formula & symmetry & functional & result \\
\hline
AgMgSr2 & R3m, rhombohedral & DFT-LDA & conventional cell volume (hexagonal axes, 12 atoms) 422.6 Å³ \\
MgCdZnTe3 & P3m1 & WC & volume of the conventional unit cell 189.8 Å³; number of formula units Z 1; volume per atom 31.64 Å³ \\